Compound, Space group, Case, Method, Remark, Result
cubic Li₂Se(111) on rhombohedral CaCN₂(011̄2), -, -, r²SCAN+rVV10 with HSE06 band edges, -, valence band offset ΔEv (positive if lower in the substrate) 0.55 eV; conduction band offset ΔEc (positive if lower in the substrate) -0.63 eV
rubidium silver chromium chloride RbAg₂CrCl₈, "P1̄, triclinic", -, r²SCAN+U+rVV10, -, distance to the convex hull 55 meV per atom; volumetric mass density 3.42 g/cc
scandium gallium nitride ScGa₃N₄, "Cm, monoclinic", -, DFT-r2SCAN, -, conduction-band effective mass 0.23 mₑ
CaAlO(BO₃), "Ccc2, orthorhombic", -, DFT-r2SCAN, without LO-TO splitting, maximum zone-center phonon frequency (no LO-TO splitting) 1384 cm^-1
KMo₂SbO₈, "P1̄, triclinic", -, DFT-HSE06, -, computed minimum direct energy gap 3.46 eV; computed electronic band gap Eg with SOC included 3.40 eV; computed lowest direct bandgap including spin-orbit interaction 3.45 eV
tin oxide SnO, "P2₁2₁2₁, orthorhombic", -, DFT-r2SCAN, -, conduction-band density-of-states effective mass 0.50 mₑ; effective density of states at the conduction band edge at 300 K 8.9e+18 cm⁻³; ΔE to next CB 0.42 eV; hole eff. mass 0.52 mₑ; valence-band density-of-states effective mass 0.58 mₑ; effective density of states at the valence band edge at 300 K 1.1e+19 cm⁻³
francium lanthanum mercury sulfide FrLaHgS₃, "Cmcm, orthorhombic", -, r²SCAN+rVV10, -, average net Bader charge per Fr atom 0.84 e; average net Bader charge per La atom 1.92 e; average net Bader charge per Hg atom 0.39 e; average net Bader charge per S atom -1.05 e
Y4FeBi, C2/c, -, DFT-r2SCAN, -, ΔHf -0.3 eV per atom
rubidium silver oxide RbAgO₂, "Cmcm, orthorhombic", -, DFT-r2SCAN, -, distance to the convex hull 0.0 meV per atom; atomisation energy per atom 3.08 eV per atom; volumetric mass density 4.42 g/cc
Pbca PdSe2(001) on Fd-3m Ge(100), -, -, r²SCAN+rVV10 with HSE06 band edges, -, valence band offset ΔEv (positive if lower in the substrate) -0.529 eV
scandium nickel aluminum silicide Sc₂Ni₄AlSi₃, "P4̄m2, tetragonal", "[110], [001] shear strain component = +2.25%", DFT-r2SCAN, -, average DOS within approximately ±0.2 eV of the Fermi level 0.542 states/eV per atom; total energy per atom referenced to zero strain 1.592 meV per atom; shearing stress 1.601 GPa
C₃H₁₀N₉NaO₅, "Pc, monoclinic", -, r²SCAN+rVV10, -, distance to the convex hull 256 meV per atom; atomisation energy per atom 4.20 eV per atom; volumetric mass density 1.79 g/cc
intermetallic Pd₅AlSn, "P4/mmm, tetragonal", -, DFT-r2SCAN, -, bare intraband plasma frequency ħω_p 5.18 eV; lowest principal unscreened plasma frequency 4.94 eV; plasmonic figure of merit −ε′/ε″ at 633 nm 0.43; absorptance averaged over the solar spectrum in the opaque limit 36 %; visible light transmittance of a 10 nm film 20 %; hyperbolic bandwidth 0.00 eV
Hf3ZrPd2, P4mm, -, DFT-r2SCAN, -, bare intraband plasma frequency ħω_p 4.45 eV; lowest principal unscreened plasma frequency 3.91 eV; lowest plasmon frequency 12.79 eV; plasmonic figure of merit −ε′/ε″ at 633 nm 0.08; absorptance averaged over the solar spectrum in the opaque limit 41 %; visible light transmittance of a 10 nm film 19 %
"cubic SrHg(100)/cubic NaCl(100), coincidence cell 2", -, -, r²SCAN+rVV10, -, shortest nearest-neighbor distance across the interface 3.17 Å; potential step due to the interface dipole 0.609 eV
LaSi₂P₆(130) surface, "Cmc2₁, orthorhombic", "top layer 3 P, then LaSiP₂, LaSiP, P, 3 P, P, LaP, P, LaSiP, Si₂P₂, SiP, P, SiP, P, SiP₃, SiP₃, P, SiP, P, SiP, Si₂P₂, LaSiP, P, LaP, P, 3 P, P, LaSiP, LaSiP₂, 3 P and P", DFT-r2SCAN, -, work function 4.5 eV
V₂OF₅, "P1, triclinic", -, GW (G0W0@r²SCAN), -, absolute energy difference between the majority- and minority-spin VBMs 3.76 eV; CBM splitting between the two spin channels 0.92 eV; VBM quasiparticle weight Z 0.61; spectral weight of the quasiparticle peak at the CBM 0.58
Cs₃Pb₂I₂Cl₅, "I4/mmm, tetragonal", -, r²SCAN+rVV10, -, distance to the convex hull 7 meV per atom; atomisation energy per atom 3.24 eV per atom; volumetric mass density 4.37 g/cc; E_form (SOC) -1.689 eV per atom
KErO2, R-3m, K vacancy, r²SCAN with HSE06 band edges, further charges may be stable, emission bandwidth at 300 K for electron capture by a center of charge 0 0.59 eV
C₁₇H₁₈O₃S, "P1̄, triclinic", -, r²SCAN+rVV10, -, V/N 9 Å^3/atom
platinum vanadium oxide PtVO₄, "I4₁md, tetragonal", -, r²SCAN+U, -, ΔHf -1.6 eV per atom
intermetallic TiCo₇, "Fm3̄m, cubic", -, DFT-r2SCAN, -, maximum local magnetic moment 2.05 μB; net magnetization 1.36 T; magnitude of the spin polarisation P at the Fermi energy 71 %; min(E_non-FM) − EFM 123 meV per magnetic atom
O1-NiO₂, -, N incorporated on the O sublattice, r²SCAN+rVV10 with HSE06 band edges, -, emission linewidth at 300 K for hole capture by the -1 charge state 0.27 eV
zircon-type YAsO4, I41/amd, "Si on As's site, in the growth that favours it most", r²SCAN with HSE06 band edges, further charges may be stable, formation energy at the VBM for charge state 0 1.29 eV; formation energy at the VBM for charge state -1 3.12 eV